Calculated properties

| formula | symmetry | system | theory | result |
|---|---|---|---|---|
| PdRh2MgB | P2/m | copper-on-palladium substitution (CuPd), 1 out of 6 | r2SCAN+SOC | near-Fermi-level density of states (DOS, window half-width ≈ 0.4 eV) 0.691 states/eV per atom |
| RuCoFeGe | R3m | - | HISS | near-Fermi-level density of states (DOS, window half-width ≈ 0.4 eV) 0.155 states/eV per atom; spin polarisation near the Fermi level 95.80 %; maximum spin magnetic moment on a single atom 3.399 μ_B |